First-principles data

r2SCAN+rVV10 gives SnNaCsI₆ [P312, trigonal] a volume of the conventional unit cell (Z = 1) of 438.8 Å³.
optB88-vdW gives In4(P2S6)3 [P21/c] a volume of the unit cell (56 atoms) of 1283 Å³.
r2SCAN+U gives VMgF₅ [P2₁/c, monoclinic] a unit cell volume of 338.2 Å³ and a number of atoms in the cell of 28.
DFT-HSE06 predicts that AgScO2 [P63/mmc] has a cell volume of 111.4 Å³ and a number of formula units Z of 2.
r2SCAN+D3(BJ) predicts that scandium(III) chloride [Pmmn, orthorhombic] has a unit cell volume of 200.5 Å³ and a number of formula units Z of 2.
r2SCAN+rVV10 predicts that P₄H₄F₈O₂ [P2, monoclinic] has a cell volume V (Z = 1) of 270.0 Å³ and a volume per atom of 15.00 Å³.
DFT-r2SCAN gives MnWP2 [P63/mmc] (remark: doubtful) a unit cell volume of 110.8 Å³ and a number of atoms in the cell of 8.
DFT-PBEsol predicts that chalcopyrite AgInS2 [I-42d] has a cell volume V (16 atoms) of 381.4 Å³ and a volume per atom of 23.84 Å³.